With r²SCAN with HSE06 band edges, we obtain for a vacancy on the Mg sublattice in magnesium boronitride (Mg3BN3) in P63/mmc (Wyckoff 4f, x = 1/3, y = 2/3, z = 0.12, chemical potentials most favourable to this defect) a defect formation energy E^f for a mid-gap Fermi level of 3.66 eV.
With PET-OMat-S (machine-learned potential), we obtain for TaNbN2 in Pmma (3 + 3 superlattice) a cell volume per atom of 10.8 Å^3/atom.
With r2SCAN meta-GGA, we obtain for Al7W12TcO48 in P1 a cell volume per atom of 15.6 Å^3/atom.
Calculations on Ga4Pt2MgCa in Amm2 with r2SCAN meta-GGA yield an imaginary dielectric function ε2 (interband only) at 3 eV of 11 and an imaginary dielectric function ε2 (interband only) at 5 eV of 6.8.
Calculations on BiTeSe in C2/m with r²SCAN+rVV10 yield an electron affinity of the monolayer of 3.58 eV, a vertical distance between the top and bottom atoms of a layer of 2.75 Å, a d_interlayer (bulk) of 5.64 Å and a shortest interlayer contact of 3.33 Å.
Calculations on a random solid solution of Sr1.5Ba0.5ZnWO6 in Fm-3m with r2SCAN meta-GGA (remark: The cell didn't keep the structure that is given, since the atoms of one kind of site moved 0.25 Å together, so its values are those of a distorted form) yield a formation energy from the elements of -2.70 eV per atom.
With DFT (PBEsol), we obtain for lanthanum yttriate (LaYO3) in P-6m2 ((0001) biaxial strain, ε∥ = +1.6%, ε⊥ = 0) an electron effective mass m* of 0.53 m0.
Calculations on Zn2HgS3 in R3m with MACE-MPA-0 (machine-learned potential) yield a minimum optical phonon frequency ω_min at the Γ point (imaginary modes negative) of 37.58 cm^-1.